Computed values

PdRh₄Sc₅ (P4/mmm) / r2SCAN / stiffness coefficient c11 217 GPa / stiffness coefficient c12 88.4 GPa / stiffness coefficient c13 130 GPa / stiffness coefficient c33 162 GPa / stiffness coefficient c44 55.2 GPa / stiffness coefficient c66 52.2 GPa
La6Sb2As3Te (C2/m) / r²SCAN+rVV10 / stiffness coefficient c11 149 GPa / stiffness coefficient c12 22.3 GPa / stiffness coefficient c13 26.1 GPa / stiffness coefficient c22 113 GPa / stiffness coefficient c23 60.4 GPa / stiffness coefficient c33 109 GPa
MnCoB2 (P21/m) / r2SCAN / stiffness coefficient c11 496 GPa / stiffness coefficient c12 158 GPa / stiffness coefficient c13 148 GPa / stiffness coefficient c22 495 GPa / stiffness coefficient c23 206 GPa / stiffness coefficient c33 368 GPa
KPO₂F₂ (potassium difluorophosphate) (Pnma) / r2SCAN / stiffness coefficient c44 4.8 GPa / stiffness coefficient c55 9.2 GPa / stiffness coefficient c66 14.4 GPa
Co₂K₆O₇ (P2₁/c) / r²SCAN+U / stiffness coefficient c11 64.2 GPa / stiffness coefficient c12 29.4 GPa / stiffness coefficient c13 25.2 GPa / stiffness coefficient c22 69.3 GPa / stiffness coefficient c23 27.9 GPa / stiffness coefficient c33 55.1 GPa
Co₂La₃CaO₈ (Cm) / r²SCAN+U and HSE06 / stiffness coefficient c44 74.3 GPa / stiffness coefficient c55 75.4 GPa / stiffness coefficient c66 74.7 GPa / stiffness coefficient c15 3.0 GPa / stiffness coefficient c25 -1.2 GPa / stiffness coefficient c35 4.0 GPa
LaAsTe (Pnma) / r²SCAN+rVV10 / stiffness coefficient c44 37.7 GPa / stiffness coefficient c55 33.0 GPa / stiffness coefficient c66 61.5 GPa
Ca2Ir2P (C2/c) / r2SCAN / stiffness coefficient c44 35.3 GPa / stiffness coefficient c55 55.1 GPa / stiffness coefficient c66 42.3 GPa / stiffness coefficient c15 -18.7 GPa / stiffness coefficient c25 1.3 GPa / stiffness coefficient c35 -24.5 GPa
Rb₇EuFe₆O₃₄P₈ (P1̄) / r²SCAN+U / stiffness coefficient c24 -2.4 GPa / stiffness coefficient c25 8.6 GPa / stiffness coefficient c26 2.2 GPa / stiffness coefficient c34 3.2 GPa / stiffness coefficient c35 6.2 GPa / stiffness coefficient c36 -4.0 GPa
La3Pt4Zn7 (C2/m) / r2SCAN / stiffness coefficient c44 31.1 GPa / stiffness coefficient c55 19.9 GPa / stiffness coefficient c66 16.3 GPa / stiffness coefficient c15 -7.3 GPa / stiffness coefficient c25 0.7 GPa / stiffness coefficient c35 1.9 GPa
AuCs₃Se₂ (R3̄c) / r²SCAN+rVV10 / stiffness coefficient c11 22.8 GPa / stiffness coefficient c12 15.0 GPa / stiffness coefficient c13 13.3 GPa / stiffness coefficient c33 23.1 GPa / stiffness coefficient c44 4.4 GPa / stiffness coefficient c14 0.1 GPa
PON (phosphorus oxynitride) (Cc) / r2SCAN / stiffness coefficient c46 -9.6 GPa